First-principles data

Task: estimate the DFT-r2SCAN result for TiV₄Al (Cmmm).
Answer: density of states at the Fermi energy 0.75 per eV per atom